Calculated properties

- GdCrO3 (Pnma), at 300 K: r2SCAN+U lattice thermal conductivity along the a axis within a single 100 nm grain 5.0 W m-1 K-1, grain-interior phonon thermal conductivity parallel to b at 100 nm grain size 5.1 W m-1 K-1, lattice thermal conductivity κL of an individual 100 nm crystallite along the c axis 4.9 W m-1 K-1
- rhombohedral Ba3 In1 La1 O6 (R-3c), T = 300 K: r2SCAN lattice thermal conductivity along the a axis within a single 100 nm grain 2.0 W m-1 K-1, grain-interior phonon thermal conductivity parallel to b at 100 nm grain size 2.0 W m-1 K-1, lattice thermal conductivity κL of an individual 100 nm crystallite along the c axis 3.8 W m-1 K-1
- RhSnTe (P21/c), at 600 K: r2SCAN lattice thermal conductivity along the a axis within a single 100 nm grain 3.4 W m-1 K-1, grain-interior phonon thermal conductivity parallel to b at 100 nm grain size 4.2 W m-1 K-1, lattice thermal conductivity κL of an individual 100 nm crystallite along the c axis 3.7 W m-1 K-1
- orthorhombic Cr1 O6 W1 Y1 (Pna21), T = 300 K: r2SCAN+U lattice thermal conductivity along the a axis within a single 100 nm grain 3.8 W m-1 K-1, grain-interior phonon thermal conductivity parallel to b at 100 nm grain size 4.8 W m-1 K-1, lattice thermal conductivity κL of an individual 100 nm crystallite along the c axis 6.1 W m-1 K-1
- hexagonal Ga2 O9 Se3 (P63/m), T = 600 K: r2SCAN lattice thermal conductivity along the a axis within a single 100 nm grain 1.5 W m-1 K-1, grain-interior phonon thermal conductivity parallel to b at 100 nm grain size 1.5 W m-1 K-1, lattice thermal conductivity κL of an individual 100 nm crystallite along the c axis 2.9 W m-1 K-1
- tetragonal Ca1 Fe1 O2 (P-421m), T = 300 K: r2SCAN+U lattice thermal conductivity along the a axis within a single 100 nm grain 6.8 W m-1 K-1, grain-interior phonon thermal conductivity parallel to b at 100 nm grain size 6.8 W m-1 K-1, lattice thermal conductivity κL of an individual 100 nm crystallite along the c axis 4.5 W m-1 K-1
- monoclinic Au2 La1 O16 S4 (C2/m), T = 300 K: r2SCAN lattice thermal conductivity along the a axis within a single 100 nm grain 1.1 W m-1 K-1, grain-interior phonon thermal conductivity parallel to b at 100 nm grain size 2.4 W m-1 K-1, lattice thermal conductivity κL of an individual 100 nm crystallite along the c axis 1.1 W m-1 K-1
- tetragonal Mn1 O6 Ta1 W1 (P42nm), T = 600 K: r2SCAN+U lattice thermal conductivity along the a axis within a single 100 nm grain 3.0 W m-1 K-1, grain-interior phonon thermal conductivity parallel to b at 100 nm grain size 3.0 W m-1 K-1, lattice thermal conductivity κL of an individual 100 nm crystallite along the c axis 2.4 W m-1 K-1
- orthorhombic P1 S1 Y1 (Pnma), T = 300 K: r2SCAN lattice thermal conductivity along the a axis within a single 100 nm grain 5.2 W m-1 K-1, grain-interior phonon thermal conductivity parallel to b at 100 nm grain size 6.6 W m-1 K-1, lattice thermal conductivity κL of an individual 100 nm crystallite along the c axis 2.4 W m-1 K-1
- orthorhombic Cr1 S4 Ti1 Zn1 (Imma), T = 300 K: r2SCAN lattice thermal conductivity along the a axis within a single 100 nm grain 4.9 W m-1 K-1, grain-interior phonon thermal conductivity parallel to b at 100 nm grain size 5.5 W m-1 K-1, lattice thermal conductivity κL of an individual 100 nm crystallite along the c axis 4.8 W m-1 K-1
- olivine Tm2ZnS4, T = 300 K: r2SCAN lattice thermal conductivity along the a axis within a single 100 nm grain 1.7 W m-1 K-1, grain-interior phonon thermal conductivity parallel to b at 100 nm grain size 2.5 W m-1 K-1, lattice thermal conductivity κL of an individual 100 nm crystallite along the c axis 2.2 W m-1 K-1
- orthorhombic Ba2 F5 O8 Si2 Y3 (Pba2), T = 600 K: r2SCAN lattice thermal conductivity along the a axis within a single 100 nm grain 1.1 W m-1 K-1, grain-interior phonon thermal conductivity parallel to b at 100 nm grain size 1.1 W m-1 K-1, lattice thermal conductivity κL of an individual 100 nm crystallite along the c axis 0.87 W m-1 K-1
- triclinic Ge2 O5 Sr1 (P-1), T = 600 K: r2SCAN lattice thermal conductivity along the a axis within a single 100 nm grain 2.2 W m-1 K-1, grain-interior phonon thermal conductivity parallel to b at 100 nm grain size 2.4 W m-1 K-1, lattice thermal conductivity κL of an individual 100 nm crystallite along the c axis 2.5 W m-1 K-1
- Sr3ZnON2 (P4/mmm), at 600 K: r2SCAN lattice thermal conductivity along the a axis within a single 100 nm grain 2.1 W m-1 K-1, grain-interior phonon thermal conductivity parallel to b at 100 nm grain size 2.1 W m-1 K-1, lattice thermal conductivity κL of an individual 100 nm crystallite along the c axis 2.3 W m-1 K-1
- triclinic H1 K1 O10 P3 Sm1 (P-1), T = 300 K: r2SCAN lattice thermal conductivity along the a axis within a single 100 nm grain 1.3 W m-1 K-1, grain-interior phonon thermal conductivity parallel to b at 100 nm grain size 1.0 W m-1 K-1, lattice thermal conductivity κL of an individual 100 nm crystallite along the c axis 1.1 W m-1 K-1
- triclinic Mo1 O6 Zr2 (P-1), T = 300 K: r2SCAN+U lattice thermal conductivity along the a axis within a single 100 nm grain 14 W m-1 K-1, grain-interior phonon thermal conductivity parallel to b at 100 nm grain size 8.0 W m-1 K-1, lattice thermal conductivity κL of an individual 100 nm crystallite along the c axis 9.9 W m-1 K-1
- tetragonal Pt4 Sb4 Zr3 (I-42m), T = 300 K: r2SCAN lattice thermal conductivity along the a axis within a single 100 nm grain 4.2 W m-1 K-1, grain-interior phonon thermal conductivity parallel to b at 100 nm grain size 4.2 W m-1 K-1, lattice thermal conductivity κL of an individual 100 nm crystallite along the c axis 3.7 W m-1 K-1
- rhombohedral Ba1 Hg1 O2 (R-3m), T = 600 K: r2SCAN lattice thermal conductivity along the a axis within a single 100 nm grain 1.9 W m-1 K-1, grain-interior phonon thermal conductivity parallel to b at 100 nm grain size 1.9 W m-1 K-1, lattice thermal conductivity κL of an individual 100 nm crystallite along the c axis 3.3 W m-1 K-1
- CoInTiS3 (P21/m), at 300 K: r2SCAN+rVV10 lattice thermal conductivity along the a axis within a single 100 nm grain 0.44 W m-1 K-1, grain-interior phonon thermal conductivity parallel to b at 100 nm grain size 2.5 W m-1 K-1, lattice thermal conductivity κL of an individual 100 nm crystallite along the c axis 0.59 W m-1 K-1
- rhombohedral Cu1 F6 Ga1 (R-3), T = 600 K: r2SCAN lattice thermal conductivity along the a axis within a single 100 nm grain 4.5 W m-1 K-1, grain-interior phonon thermal conductivity parallel to b at 100 nm grain size 4.5 W m-1 K-1, lattice thermal conductivity κL of an individual 100 nm crystallite along the c axis 6.4 W m-1 K-1
- monoclinic S2 Tb1 (P21/c), T = 600 K: r2SCAN lattice thermal conductivity along the a axis within a single 100 nm grain 1.1 W m-1 K-1, grain-interior phonon thermal conductivity parallel to b at 100 nm grain size 1.3 W m-1 K-1, lattice thermal conductivity κL of an individual 100 nm crystallite along the c axis 1.3 W m-1 K-1
- BaCu(PO4)F (P212121), at 600 K: r2SCAN lattice thermal conductivity along the a axis within a single 100 nm grain 0.82 W m-1 K-1, grain-interior phonon thermal conductivity parallel to b at 100 nm grain size 1.2 W m-1 K-1, lattice thermal conductivity κL of an individual 100 nm crystallite along the c axis 1.1 W m-1 K-1
- tetragonal Hf2 Ni4 Sb4 Zr1 (I-42m), T = 300 K: r2SCAN lattice thermal conductivity along the a axis within a single 100 nm grain 4.7 W m-1 K-1, grain-interior phonon thermal conductivity parallel to b at 100 nm grain size 4.7 W m-1 K-1, lattice thermal conductivity κL of an individual 100 nm crystallite along the c axis 4.1 W m-1 K-1
- orthorhombic Mg1 S4 Sc1 Y1 (Imma), T = 600 K: r2SCAN lattice thermal conductivity along the a axis within a single 100 nm grain 2.5 W m-1 K-1, grain-interior phonon thermal conductivity parallel to b at 100 nm grain size 2.9 W m-1 K-1, lattice thermal conductivity κL of an individual 100 nm crystallite along the c axis 2.5 W m-1 K-1
- CuMnInSe3 (Cm), at 300 K: r2SCAN+rVV10 lattice thermal conductivity along the a axis within a single 100 nm grain 2.2 W m-1 K-1, grain-interior phonon thermal conductivity parallel to b at 100 nm grain size 2.9 W m-1 K-1, lattice thermal conductivity κL of an individual 100 nm crystallite along the c axis 2.0 W m-1 K-1
- orthorhombic Ba1 Fe1 K1 O3 (Cmce), T = 300 K: r2SCAN+U lattice thermal conductivity along the a axis within a single 100 nm grain 1.3 W m-1 K-1, grain-interior phonon thermal conductivity parallel to b at 100 nm grain size 0.85 W m-1 K-1, lattice thermal conductivity κL of an individual 100 nm crystallite along the c axis 0.92 W m-1 K-1
- rhombohedral K2 O11 Ta4 (R-3c), T = 300 K: r2SCAN lattice thermal conductivity along the a axis within a single 100 nm grain 1.5 W m-1 K-1, grain-interior phonon thermal conductivity parallel to b at 100 nm grain size 1.5 W m-1 K-1, lattice thermal conductivity κL of an individual 100 nm crystallite along the c axis 2.1 W m-1 K-1
- monoclinic S5 Se1 Sr6 (C2/m), T = 600 K: r2SCAN+rVV10 lattice thermal conductivity along the a axis within a single 100 nm grain 2.6 W m-1 K-1, grain-interior phonon thermal conductivity parallel to b at 100 nm grain size 2.5 W m-1 K-1, lattice thermal conductivity κL of an individual 100 nm crystallite along the c axis 2.7 W m-1 K-1
- orthorhombic K2 P2 Si1 (Ibam), T = 300 K: r2SCAN+rVV10 lattice thermal conductivity along the a axis within a single 100 nm grain 1.3 W m-1 K-1, grain-interior phonon thermal conductivity parallel to b at 100 nm grain size 1.2 W m-1 K-1, lattice thermal conductivity κL of an individual 100 nm crystallite along the c axis 3.9 W m-1 K-1
- monoclinic Br3 Ir1 (C2/m), T = 600 K: r2SCAN+rVV10 lattice thermal conductivity along the a axis within a single 100 nm grain 3.1 W m-1 K-1, grain-interior phonon thermal conductivity parallel to b at 100 nm grain size 3.1 W m-1 K-1, lattice thermal conductivity κL of an individual 100 nm crystallite along the c axis 0.65 W m-1 K-1
- monoclinic Ag1 P2 (P21/c), T = 300 K: r2SCAN lattice thermal conductivity along the a axis within a single 100 nm grain 0.84 W m-1 K-1, grain-interior phonon thermal conductivity parallel to b at 100 nm grain size 0.92 W m-1 K-1, lattice thermal conductivity κL of an individual 100 nm crystallite along the c axis 1.3 W m-1 K-1
- RuAsO4 (I41md), at 600 K: r2SCAN lattice thermal conductivity along the a axis within a single 100 nm grain 4.2 W m-1 K-1, grain-interior phonon thermal conductivity parallel to b at 100 nm grain size 4.2 W m-1 K-1, lattice thermal conductivity κL of an individual 100 nm crystallite along the c axis 6.3 W m-1 K-1